DFT results

We ran r2SCAN+rVV10 with HSE06 band edges on I4/mmm Rb2HgO2(001) on Fd-3m Ge(100) and found that its ΔEv (Rb2HgO2 relative to Ge) is -0.53 eV and its ΔEc (Rb2HgO2 relative to Ge) is 2.19 eV.